First-principles data

Task: estimate the r2SCAN+rVV10 result for Cu2CdIn2Se5 (space group Cm).
Answer: elastic constant (C46) -4.9 GPa